Compound	Space group	System	Method	Remark	Result
tetragonal KRb2AsO4	I-42m, No. 121	-	r²SCAN	-	electron effective mass mn* (density of states) 0.45 m_0; effective density of states in the conduction band at 300 K 7.6e+18 cm⁻³; energy offset of the second conduction band from the first 2.91 eV; effective mass of a hole (m*h) 3.6 m_0; hole DOS effective mass 8.1 m_0; effective density of states at the valence band edge at 300 K 5.8e+20 cm⁻³
GaGeSe	R-3m	electrons	HSE06 + SOC	-	maximum power factor per unit relaxation time (PF/τ) at 600 K 28 ×10¹⁰ W/(m K² s); maximum power factor per unit relaxation time (PF/τ) at 900 K 48 ×10¹⁰ W/(m K² s)
cubic Cs3PS4	I-43m, No. 217	-	PBEsol	-	conduction-band effective mass 0.46 m_0
rhombohedral NiGdO3	R-3c, No. 167	N(O), doped with 16.7% nitrogen	r²SCAN	-	mean density of states in a window of roughly ±0.4 eV centred on EF 0.214 states/eV per atom; spin polarization ratio near the Fermi energy 74.68 %; net μ_spin per cell 15 μ_B; maximum local spin moment 6.920 μ_B
triclinic C9H6N2OS2	P-1, No. 2	-	HSE06	-	calculated Eg (direct) 2.63 eV; calculated band gap with SOC 2.55 eV
IrPS	P213	Cl on S's site	r2SCAN with HSE06 band edges	further charges may be stable	(+1/0) defect level above the top of the valence band 2.17 eV; (+1/0) defect level below the bottom of the conduction band 0.55 eV
triclinic SrAs2Se3S	P1, No. 1	P1 atomic arrangement with 59% mixed pairs	r²SCAN	-	cell parameter a 5.904 Å; cell length b 6.083 Å; cell length c 6.181 Å; ρ 4.117 g cm⁻³; mean nearest-neighbor separation 2.437 Å
amorphous LaAlO3	-	interstitial Ag	HSE06	this method missed its lab check; a learned potential made the glass	trap level σ over sites (vertical transition +2 → +1, energies from Ev) 0.43 eV; trap level σ over sites (vertical transition 0 → +1, energies from Ev) 0.35 eV; trap level σ over sites (vertical transition 0 → -1, energies from Ev) 0.34 eV; trap level σ over sites (vertical transition -1 → 0, energies from Ev) 0.16 eV
triclinic NbCuO3F	P-1, No. 2	300 K	r²SCAN	-	phononic part of the thermal conductivity 7.3 W/m·K; phonon thermal conductivity of the isotopically pure crystal 7.3 W/m·K; phonon thermal conductivity for a grain size of 100 nm 5.1 W/m·K; lattice thermal diffusivity (D_lat) 2.8 mm²/s; CV/V 2.57 MJ/(m³ K); mode-heat-capacity-weighted average anharmonic linewidth as a percentage of frequency 2.0
hexagonal ZnO	P63mc, No. 186	-	r2SCAN + SOC	The undoped crystal's own electrons and holes change the coefficient by 10 μV/K or more up to 10¹⁸ per cm³ at 900 K, and the second set's often at heavier doping and lower temperature too. Those values hang on the gap, and on giving electrons and holes the same relaxation time. r2SCAN usually makes a gap too narrow	a-axis Seebeck coefficient αa (undoped, T = 600 K) -781 uV/K; a-axis Seebeck coefficient αa (undoped, T = 900 K) -504 uV/K; intrinsic Seebeck coefficient along the c axis at 600 K -880 uV/K; intrinsic Seebeck coefficient along the c axis at 900 K -609 uV/K
monoclinic Al2Sr3As4	C2/c, No. 15	-	r2SCAN+rVV10	-	elastic constant C44 27.8 GPa; elastic constant C55 27.0 GPa; elastic constant C66 33.7 GPa; elastic constant C15 -4.7 GPa; elastic constant C25 -1.2 GPa; elastic constant C35 11.7 GPa
C6H12Cl2GeSe2	Cmc21	holes	r2SCAN + SOC	-	S at carrier concentration 1e+18 cm⁻³ and T = 600 K 710 uV/K; S at carrier concentration 1e+19 cm⁻³ and T = 600 K 511 uV/K; S at carrier concentration 1e+20 cm⁻³ and T = 600 K 312 uV/K; S at carrier concentration 1e+21 cm⁻³ and T = 600 K 104 uV/K
trigonal SnPb2SSe2	P-3m1, No. 164	-	PBEsol	-	cell volume per atom 27 A^3/atom
a-Zr0.78Ta0.22O2.11	-	-	r2SCAN with HSE06's shift	a learned potential made the glass	calculated Tauc gap 4.843 eV; n at 633 nm 2.192
orthorhombic Zn2Ag3Ca3	Cmcm, No. 63	-	r²SCAN	-	E_f -0.3 eV/atom
orthorhombic Sr2AsO4Br	Pbcm, No. 57	-	r²SCAN	-	cell volume per atom 18 A^3/atom
Y8NiTe4Se3	R-3m	-	r2SCAN+rVV10	-	imaginary part of the interband dielectric function at 0.5 eV 43; imaginary part of the interband dielectric function at 0.75 eV 29; imaginary part of the interband dielectric function at 1 eV 18; imaginary part of the interband dielectric function at 1.25 eV 10; imaginary part of the interband dielectric function at 1.5 eV 7.9; imaginary part of the interband dielectric function at 2 eV 5.4
AlN	-	C(N)–C(N) center	r²SCAN	C_N–C_N(+4) may not be converged	binding energy (C(N)[+1] + C(N)[+3] ⇌ (C(N)–C(N))[+4], positive = bound) 3.52 eV
PbSe(110) with a NiAl(110) overlayer	-	-	r2SCAN+rVV10	-	minimum atom–atom distance between film and substrate 2.43 Å
Li3TaO4(001) with a CoGa3(001) overlayer	-	-	r2SCAN+rVV10	-	minimum atom–atom distance between film and substrate 1.99 Å; interface dipole (ID) 0.92 eV
itsiite (CaBa2Si4B2O14)	-	-	r²SCAN	-	E_f -3.1 eV/atom
monoclinic TaBiF8	P21/m, No. 11	-	r2SCAN shifted to the HSE06 gap + SOC	-	589 nm refractive index for polarization 11° off the c-axis 1.64; RI at 589 nm (vibration direction 25° from a) 1.66; index of refraction along b at a wavelength of 589 nm 1.69
cubic Cs2SCl6	Fm-3m, No. 225	-	vdW-DF-C09	without LO-TO splitting	highest Γ-point phonon frequency 358 cm-1
cubic CdCa2Si	Fm-3m, No. 225	-	PET-OMAD-S (machine-learned potential)	-	bulk modulus B 42 GPa
orthorhombic TiScMgS4	Imma, No. 74	Sn(Ti), on 1 of 4 sublattice sites	PBEsol+DMFT	-	maximum dynamically screened moment of a d shell in the paramagnetic state 0.967 μ_B; maximum instantaneous local moment of a d shell 1.561 μ_B
GaAs1−xPx (x = 0.125)/AlxGa1−xAs (x = 0.9375) heterostructure on a (001) GaAs substrate	-	-	HSE06 + SOC	-	CBO (Al0.9375Ga0.0625As − GaAs0.875P0.125) 0.053 eV; VBO (GaAs0.875P0.125 − Al0.9375Ga0.0625As) 0.514 eV; calculated Eg(GaAs0.875P0.125) 1.401 eV; calculated Eg(Al0.9375Ga0.0625As) 1.968 eV
ErYCu2O4	P-3m1	-	r²SCAN	-	average partial charge on erbium by Bader partitioning 2.20 e; average partial charge on yttrium by Bader partitioning 2.23 e; average partial charge on copper by Bader partitioning 0.55 e; average partial charge on oxygen by Bader partitioning -1.38 e
tetragonal MoGa2O6	P42/mnm, No. 136	-	r²SCAN	-	Ga-site Vzz -0.40 ×10²¹ V/m²; Ga-site field-gradient asymmetry parameter 0.80; Ga quadrupolar coupling magnitude 1.66 MHz; highest NQR transition frequency for Ga 0.913 MHz; Mo-site Vzz 3.35 ×10²¹ V/m²; Mo-site field-gradient asymmetry parameter 0.94
tetragonal Fe4MoTi5	P4/mmm, No. 123	57Fe Mössbauer effect	r²SCAN	-	mean isomer shift δ (vs. α-Fe) -0.25 mm/s
Sr4BiNTe	I4mm	electrons	HSE06 + SOC	-	max. power factor/τ (Seebeck magnitude ≥ 100 μV/K, T = 600 K) 7.5 ×10¹⁰ W/(m K² s); max. power factor/τ (Seebeck magnitude ≥ 100 μV/K, T = 900 K) 16 ×10¹⁰ W/(m K² s)
Sr2AgAu2	Immm	-	r²SCAN	-	elastic constant C44 20.0 GPa; elastic constant C55 22.9 GPa; elastic constant C66 27.6 GPa
orthorhombic SnInAu	Pnma, No. 62	-	r²SCAN	-	ε1 at 633 nm -23; absorptive part ε2 of the complex permittivity for 633 nm light 34